Crystal & Space group & Functional & Result \\
\hline
α-AlF3 & R-3c & optB88-vdW & volume of the conventional unit cell (hexagonal axes, Z = 6) 252.0 Å³ \\
BiZn3O3F5 & Pmn21 & r2SCAN+rVV10 & unit cell volume (24 atoms) 285.8 Å³ \\
W2Nb2CN & P3m1 & PET-MAD-S 1.6 (machine-learned potential) & volume of the unit cell (6 atoms) 78.58 Å³ \\
MnCo5Ga2 & P4/mmm & DFT (r2SCAN) & cell volume 92.40 Å³; number of atoms in the cell 8; volume per atom 11.55 Å³ \\